* Al4CO4 [No. 36], under uniaxial strain of +1.5% in the [001] direction: r2SCAN lowest optical phonon frequency at Γ (imaginary shown as negative) 159.1 cm-1
* chalcopyrite CuGaTe2 [No. 122], under uniaxial strain of +3% in the [110] direction: r2SCAN lowest optical phonon frequency at Γ (imaginary shown as negative) 59.67 cm-1